Calculations on a missing Ge atom in Be2GeSiAs4 (I-4, No. 82) with r2SCAN with HSE06 band edges yield an emission width at 300 K (electron capture at charge +1) of 0.34 eV.